1. ZnCr<sub>2</sub>N (space group No. 160): r²SCAN bulk resistivity times mean free path along the axis where the product is largest 159 ×10⁻¹⁶ Ω m²
2. In<sub>3</sub>IrCa<sub>3</sub>Ge<sub>2</sub> (space group No. 189): r²SCAN bulk resistivity times mean free path along the axis where the product is largest 20.2 ×10⁻¹⁶ Ω m²